First-principles data

r2SCAN+rVV10 gives Ag3ReCl7 [Cm] an electron effective mass m* of 2.60 m₀.